{"formula": "MgGeAs2", "sg": "I-42d", "xc": "PET-OMAD-S (machine-learned potential)", "unit cell volume [Å³]": 394.3, "number of atoms in the cell": 16}